Computed values

Task: estimate the mTASK result for the (110) AgPdSr₂ surface (Fm-3m) (13.2-Å-thick slab) (remark: doubtful).
Answer: mean density of states in a window of roughly ±0.2 eV centred on EF 0.555 states/eV per atom

Q: What does MS1 give for Fe3Ni (P2/m)?
A: The computed energy band gap is 0.00 eV.

Q: What does r2SCAN give for Ag₅Ga₂Sr₂ (P4/mmm)?
A: The Re(ε) at 633 nm is -6.6 and the imaginary part of the relative permittivity at 633 nm is 14.

Task: estimate the r2SCAN result for F₆GaH₆InN₂ (Cm) (+2% isotropic strain within the (001) plane).
Answer: longest H–X distance (X = first-shell neighbor) 1.028 Å and strain perpendicular to the (001) plane -1.692 %

Task: estimate the r²SCAN+rVV10 result for H₆HfNa₂O₆ (R-3).
Answer: ΔEf -1.80 eV/atom

Q: What does r2SCAN give for CuF₆KNa₂ (P2₁/c)?
A: The total magnetic moment per atom is 0.20 μ_B/atom.

Q: What does r²SCAN+rVV10 give for AgBr₆TiTl (P312)?
A: The effective hole mass parallel to the ab plane is 1.1 m_e and the effective mass of holes in the c direction is 1.1 m_e.

Q: What does DD-RSH-CAM give for a scandium-on-tungsten antisite in N₃ScW (P2₁/m)?
A: The (−/3−) thermodynamic transition level above the valence band edge is 1.92 eV and the (−/3−) thermodynamic transition level below the conduction band edge is 0.98 eV.

Task: estimate the r²SCAN+rVV10 result for the (001) rubidium calcium bromide surface (Pnma) (top layer 2 Br, then Br, from the bulk band edges).
Answer: surface ionization potential 7.41 eV

Q: What does r²SCAN+rVV10 give for SSeZn₂ (I-42d)?
A: The ΔEf is -0.90 eV/atom.

Task: estimate the r²SCAN+U result for K3Sr2MoO6 (C2/m).
Answer: absolute value of the nuclear quadrupole coupling constant of molybdenum 2.64 MHz and highest nuclear quadrupole resonance frequency of molybdenum 0.790 MHz

Q: What does r²SCAN+rVV10 give for tetragonal SnO (001) with a cubic K₂Pt (111) overlayer?
A: The work of separation W_sep is 0.21 J/m2, the minimum interfacial distance is 3.62 Å and the interface dipole potential is -1.00 eV.

Q: What does r2SCAN give for AlHfNSc₂ (P4/mmm)?
A: The unscreened Drude plasma frequency ħω_p is 3.99 eV, the minimum unscreened ħω_p over polarizations is 3.92 eV, the opaque-surface solar absorptance α_sol is 51 %, the visible light transmittance of a 10 nm film is 16 % and the hyperbolic window width is 0.00 eV.

Task: estimate the r2SCAN result for Ba3CaOs2O9 (P-3m1).
Answer: average spin moment ms per Os site including the moments it induces 2.46 μ_B

Q: What does r²SCANh give for Cu₁₆La₇NiO₃₂ (P1) (remark: the magnetic order is undecided)?
A: The maximum on-site magnetic moment is 1.65 μ_B, the saturation magnetization is 0.09 T and the lowest energy among non-FM spin configurations, referenced to FM is -9 meV per magnetic atom.

Task: estimate the optB88-vdW result for Au₄Ga₂Y₃ (C2/m).
Answer: computed energy band gap 0.00 eV

Q: What does r2SCAN give for Ni2IrPdAl4 (R-3m)?
A: The total DOS at the Fermi energy calculated with SOC is 0.33 per eV per atom.

Task: estimate the r²SCAN+U result for SrCuCoF7 (C2/c).
Answer: largest altermagnetic splitting between spin-up and spin-down bands 0.48 eV, avg. altermagnetic splitting ΔE_avg 0.182 eV and stabilization energy of the best altermagnetic state over the best non-altermagnetic state 3.7 meV per magnetic atom

Q: What does r2SCAN give for CdGeO3 perovskite (Pnma)?
A: The ω_max is 747 cm⁻¹, the phonon band centre is 346 cm⁻¹, the first-moment Debye temperature is 663 K, the maximum phonon gap is 7 cm⁻¹, the zero-point energy correction is 64.3 meV atom⁻¹ and the specific heat at constant volume at 298 K is 0.416 J/(g K).

Task: estimate the r²SCAN+rVV10 shifted to the HSE06 gap result for C12H11NO3S2 (P21).
Answer: direct absorption edge (α = 1 μm⁻¹) 3.98 eV, computed absorption onset energy minus bandgap 0.00 eV, direct absorption edge (α = 10 μm⁻¹) 3.98 eV, 589 nm absorption coefficient due to k-conserving transitions 0.00 per μm and ideal solar cell efficiency for a 0.5 μm thick absorber with direct absorption only 0.0 %

Q: What does r2SCAN give for Ag₅Eu (P6/mmm)?
A: The CIELAB lightness L* is 90, the CIE 1976 a* coordinate is -1, the colour coordinate b* is 6 and the CIE 1976 a,b chroma is 7.

Task: estimate the HSE06 result for kröhnkite-type Na₂Fe(SO₄)₂·2H₂O.
Answer: computed energy band gap 4.32 eV

Task: estimate the r²SCAN+rVV10 result for AsSiTe₃ (R-3).
Answer: elastic stiffness constant C11 82.8 GPa, elastic stiffness constant C12 22.8 GPa, elastic stiffness constant C13 12.3 GPa, elastic stiffness constant C33 28.7 GPa, elastic stiffness constant C44 9.5 GPa and elastic stiffness constant C14 0.0 GPa

Task: estimate the r²SCAN+rVV10 result for phosphorus trichloride (Pnma).
Answer: energy above the hull (EAH) 0.0 meV atom⁻¹, E_coh 2.74 eV/atom and density 2.07 g/cm3

Q: What does r2SCAN give for CoTi2WN5 (Cm)?
A: The maximum on-site magnetic moment is 1.29 μ_B, the saturation magnetization is 0.00 T, the Fermi-level spin polarization magnitude is 0.00 % and the lowest energy among non-FM spin configurations, referenced to FM is -5 meV per magnetic atom.

Task: estimate the r²SCAN+U result for CaNi₄O₈ (R-3m).
Answer: mean atomic volume 11.9 Å^3/atom

Q: What does r2SCAN give for Cu₄InMg (F-43m)?
A: The root-mean-square displacement of Mg along one axis at 0 K is 0.060 Å, the root-mean-square displacement of Cu along one axis at 0 K is 0.045 Å and the root-mean-square displacement of In along one axis at 0 K is 0.040 Å.

Task: estimate the r²SCAN+D3(BJ) result for B₃N₂P (Fmm2) (at p = 2 GPa).
Answer: median energy of optical transitions 4.840 eV

Task: estimate the PET-OMat-S (machine-learned potential) result for AgCoSn₂ (P-3m1).
Answer: elastic stiffness constant C44 33.40 GPa, Poisson's ratio (Hill) 0.346, longitudinal wave speed cL in a polycrystal 3.686 km s⁻¹, polycrystalline shear wave velocity 1.790 km s⁻¹ and Debye temperature ΘD from the average sound velocity 219.4 K

Task: estimate the r2SCAN result for F₅In₂Sc (C2/c).
Answer: energy offset between the first and second valence bands 0.12 eV

Task: estimate the r2SCAN result for B₃CV₆ (Amm2) (constrained to the Mo₆B₃C lattice) (remark: without LO-TO splitting).
Answer: maximum zone-center phonon frequency (no LO-TO splitting) 609 cm⁻¹

Task: estimate the r2SCAN result for InMnS₃Zr (Cmcm).
Answer: Mn 3d orbital occupancy per atom 5.5, centre of gravity of the occupied Mn 3d states with respect to the Fermi energy -3.48 eV, In 5s orbital occupancy per atom 1.8, centre of gravity of the occupied In 5s states with respect to the Fermi energy -4.26 eV, In 5p orbital occupancy per atom 1.0 and Zr 4d orbital occupancy per atom 2.9